Crystal & Space group & System & Theory & Remark & Result & lab value \\
\hline
CoSbS3 & Pnma & F on S's site, site 4c at 0.28 0.25 0.21, in the growth that favours it most & r2SCAN with HSE06 band edges & - & formation energy (charge +1, Fermi level at VBM) 0.56 eV; formation energy (charge 0, Fermi level at VBM) 1.16 eV; formation energy (charge -1, Fermi level at VBM) 1.78 eV & - \\
rhombohedral LaAlO3 & R-3c & +0.8% uniaxial strain along [0001] & PBEsol & - & lowest q = 0 optical phonon frequency ν$_{opt}$ (minus sign if imaginary) -29.78 1/cm & - \\
KCuPuSeS2 & P21/m & - & r2SCAN+rVV10 & - & Cu 3d PDOS at E$_{F}$ (states/eV/Cu atom) 0.24; Pu 6d PDOS at E$_{F}$ (states/eV/Pu atom) 0.082; Pu 5f PDOS at E$_{F}$ (states/eV/Pu atom) 1.97; Se 4p PDOS at E$_{F}$ (states/eV/Se atom) 0.33; S 3p PDOS at E$_{F}$ (states/eV/S atom) 0.041 & - \\
strontium(0001) on silica(110) [I-42d] & - & - & r2SCAN+rVV10 with HSE06 band edges & this method failed a lab check: a barrier's change between two metals on one substrate & E$_{c}$ − E$_{F}$ at the interface 1.39 eV; E$_{F}$ − E$_{v}$ at the interface 6.44 eV & - \\
Y$_{6}$Al$_{2}$ON & Fm-3m, no. 225 & - & r2SCAN & - & Re ε$_{r}$ at 633 nm wavelength -0.37; imaginary part of the relative permittivity at 633 nm 33 & - \\
Sn2Ge3C & P3m1 & - & r2SCAN & - & lattice constant a 3.968 Å; c 9.885 Å; D$_{calc}$ 5.757 g/cm^3; mean nearest-neighbour (NN) spacing 2.297 Å; shortest nearest-neighbor distance 2.001 Å & - \\
BaPd$_{6}$As$_{2}$ (barium palladium arsenide) & P4/mmm, no. 123 & - & r2SCAN & - & 5p-projected electron count per Ba site in the occupied bands 6.0; mean energy of the filled barium 5p states measured from the Fermi level -13.98 eV; 4d-projected electron count per Pd site in the occupied bands 9.3; mean energy of the filled palladium 4d states measured from the Fermi level -2.76 eV; 4s-projected electron count per As site in the occupied bands 1.7; mean energy of the filled arsenic 4s states measured from the Fermi level -11.53 eV & - \\
Sr-Mg-In compound Sr$_{3}$Mg$_{4}$In$_{4}$ & Immm, no. 71 & (001)-oriented surface, terminated by SrIn$_{2}$ over Sr & r2SCAN & - & vacuum work function 3.51 eV & - \\
Sr$_{5}$Nb$_{4}$O$_{15}$ (strontium niobium oxide) & P-3c1, no. 165 & (01-11)-oriented surface, terminated by SrO$_{2}$ (out of SrO$_{3}$) over SrO, O (out of SrO$_{3}$) and O, from the bulk band edges & HSE06 & - & conduction band minimum below the vacuum level 1.67 eV & - \\
Ti-Ni-Cd-Ga compound Ti$_{2}$Ni$_{4}$CdGa & P4/mmm, no. 123 & - & AM05 & - & formation energy from the elements -0.28 eV atom⁻¹ & - \\
BaBi$_{2}$Sb (barium bismuth antimonide) & P4/mmm, no. 123 & - & r2SCAN+rVV10 & - & Ba 5d PDOS at E$_{F}$ (states/eV/Ba atom) 0.25; Bi 6s PDOS at E$_{F}$ (states/eV/Bi atom) 0.032; Bi 6p PDOS at E$_{F}$ (states/eV/Bi atom) 0.53; Sb 5s PDOS at E$_{F}$ (states/eV/Sb atom) 0.045; Sb 5p PDOS at E$_{F}$ (states/eV/Sb atom) 0.52 & - \\
ZnAlF$_{5}$·2H$_{2}$O & Imma, no. 74 & - & r2SCAN & - & 1D u$_{rms}$(Zn) at 0 K 0.044 Å; 1D u$_{rms}$(Al) at 0 K 0.044 Å; 1D u$_{rms}$(O) at 0 K 0.079 Å; 1D u$_{rms}$(H) at 0 K 0.149 Å; 1D u$_{rms}$(F) at 0 K 0.062 Å & - \\
La$_{2}$Ru$_{2}$Ga$_{2}$C (lanthanum ruthenium gallium carbide) & C2/m, no. 12 & - & r2SCAN & - & Drude plasma frequency 2.97 eV; r.m.s. Fermi speed 3.96 ×10⁵ m/s; ρλ 23.0 ×10⁻¹⁶ Ω m²; minimum plasma frequency 2.21 eV; plasma frequency along the direction where it is highest 3.36 eV; resistivity scaling figure of merit ρλ for the best axis 18.7 ×10⁻¹⁶ Ω m² & - \\
trigonal yttrium manganese chromium oxide (YMnCrO₆) & P3̄1c & - & HSE06 & - & calculated band-gap energy 1.85 eV & - \\
Pr-Sn compound Pr$_{3}$Sn$_{5}$ & Cmcm, no. 63 & - & r2SCAN & - & mean imaginary part of the interband dielectric function from 800 to 2500 nm 38 & - \\
RbTlCu$_{2}$Br$_{4}$ (rubidium thallium copper bromide) & I222, no. 23 & - & r2SCAN+rVV10 shifted to the HSE06 gap & - & static index of refraction (electronic only) 1.97; ion-clamped dielectric constant 3.87; refractive index n (λ = 589 nm) 2.04; Δn(λ → ∞) 0.029; birefringence at a wavelength of 589 nm 0.024; ν$_{d}$ 18 & - \\
SiSe$_{2}$ & P2$_{1}$/c, no. 14 & - & HSE06 & - & calculated direct band gap 3.09 eV & - \\
Bi$_{2}$MoO$_{6}$ (bismuth molybdenum oxide) & Pca2$_{1}$, no. 29 & - & r2SCAN & - & 1D u$_{rms}$(Bi) at 0 K 0.032 Å; 1D u$_{rms}$(Mo) at 0 K 0.033 Å; 1D u$_{rms}$(O) at 0 K 0.061 Å & - \\
Cu2Ni2Al5Si3 & Fmm2 & - & PET-OMat-S (machine-learned potential) & - & lowest q = 0 optical phonon frequency ν$_{opt}$ (minus sign if imaginary) 137.0 1/cm & - \\
potassium fluoride (100)/Li$_{2}$PdO$_{2}$(001) interface & - & - & r2SCAN+rVV10 with HSE06 band edges & - & valence band offset of KF with respect to Li$_{2}$PdO$_{2}$ -4.58 eV; conduction band offset of KF with respect to Li$_{2}$PdO$_{2}$ 0.573 eV & - \\
TlCu$_{2}$SnF$_{8}$ (thallium copper tin fluoride) & P-1, no. 2 & - & r2SCAN+U & - & total spin magnetic moment with spin-orbit coupling 1.00 μB per formula unit & - \\
Lu$_{2}$Si$_{2}$O$_{7}$ & Fd-3m, no. 227 & - & PBEsol & - & lowest q = 0 optical phonon frequency ν$_{opt}$ (minus sign if imaginary) 42.88 1/cm; average ε$_{∞}$ 4.126; long-wavelength refractive index n$_{∞}$ averaged over polarisation directions 2.031; optical anisotropy Δn (n$_{e}$ − n$_{o}$) 0.000 & Lu2Si2O7 (C2/m): refractive index 1.74 (Ce-doped) \\
KNaAgSb (potassium sodium silver antimonide) & P2$_{1}$/m, no. 11 & - & r2SCAN+rVV10 & - & average Bader volume of K 22.8 Å³; average Bader volume of Na 11.5 Å³; average Bader volume of Ag 30.5 Å³; average Bader volume of Sb 52.8 Å³ & - \\
Zn$_{3}$BeSe$_{4}$ (zinc beryllium selenide) & P-43m, no. 215 & - & r2SCAN & - & mean atoms-in-molecules (AIM) charge on Zn 0.83 e; mean atoms-in-molecules (AIM) charge on Be 1.64 e; mean atoms-in-molecules (AIM) charge on Se -1.03 e & - \\